Computed values

formula  space group  theory  magnetic anisotropy field [T]  magnetic hardness parameter  bound on the energy product [kJ/m³]  spin magnetisation [T]
NiPdPtZn  No. 119  r2SCAN+SOC  15  5.13  17  0.29